First-principles data

With r²SCAN, we obtain for Al2Ge2O7 in #15 a thermal expansion coefficient along the a axis at 300 K of 3.4 ppm/K, an αb (300 K) of 3.1 ppm/K and a linear thermal expansion coefficient along the c axis at 300 K of 2.5 ppm/K.
With r²SCAN, we obtain for ζ-Mn2N a thermal expansion coefficient along the a axis at 300 K of 11.9 ppm/K, an αb (300 K) of 8.4 ppm/K and a linear thermal expansion coefficient along the c axis at 300 K of 19.3 ppm/K.
With r²SCAN, we obtain for Mn3Pd5 in Cmmm a thermal expansion coefficient along the a axis at 300 K of 4.1 ppm/K, an αb (300 K) of 18.9 ppm/K and a linear thermal expansion coefficient along the c axis at 300 K of 16.3 ppm/K.
Calculations on Na2PtH4 in #139 with r²SCAN yield a thermal expansion coefficient along the a axis at 300 K of 36.0 ppm/K, an αb (300 K) of 36.0 ppm/K and a linear thermal expansion coefficient along the c axis at 300 K of 50.0 ppm/K.
Calculations on W2Se3S in #187 with r2SCAN+rVV10 yield a thermal expansion coefficient along the a axis at 300 K of 6.3 ppm/K, an αb (300 K) of 6.3 ppm/K and a linear thermal expansion coefficient along the c axis at 300 K of 9.7 ppm/K.
Calculations on Ge3Si in #115 with r²SCAN yield a thermal expansion coefficient along the a axis at 300 K of 5.4 ppm/K, an αb (300 K) of 5.4 ppm/K and a linear thermal expansion coefficient along the c axis at 300 K of 5.5 ppm/K.